First-principles data

CrSi4O10 (space group P-1); HSE06; calculated bandgap: 3.72 eV
Pb3Zn3WO6(PO4)2 (space group P321); r2SCAN; electron Fröhlich parameter αe: 6.73; Fröhlich α (holes): 10.6; average LO phonon energy: 45 meV
NaLi2BP2O8 (space group P-1); r2SCAN; shear modulus: 38.9 GPa; Young's modulus (Y): 97.8 GPa; transverse contraction ratio: 0.26; ρ: 2.69 g/cc; bulk modulus under hydrostatic loading: 64.4 GPa; universal anisotropy: 0.97; vs experimental value: density 2.684 g/cm³ (triclinic, single crystal, from X-ray cell)
SrMn2P4O14 (space group P-1); r2SCAN+U; nearest-neighbour bond length d(P–O): 1.50 Å; nearest-neighbour bond length d(Mn–O): 1.88 Å; nearest-neighbour bond length d(Sr–O): 2.53 Å
RhNiYSi2 (space group I-4m2); r2SCAN; unscreened plasma frequency: 3.67 eV; root-mean-square Fermi velocity: 4.33 ×10⁵ m/s; ρ0λ product: 18.3 ×10⁻¹⁶ Ω m²; minimum plasma energy ħω_p: 2.94 eV; max. plasma freq.: 4.81 eV; best-axis ρλ: 12.2 ×10⁻¹⁶ Ω m²
SnU3Rb2S8 (space group R3m); r2SCAN+rVV10; absolute difference between majority- and minority-spin VBM energies: 1.24 eV; opposite-spin conduction band edge above the CBM: 0.67 eV
Cu2YS3 (space group C2/m); HSE06; calculated bandgap: 0.00 eV
C21H30CuF6Sb (space group R3); r2SCAN+rVV10; nearest-neighbour bond length d(C–H): 1.08 Å; nearest-neighbour bond length d(Sb–F): 1.89 Å; nearest-neighbour bond length d(Cu–C): 2.14 Å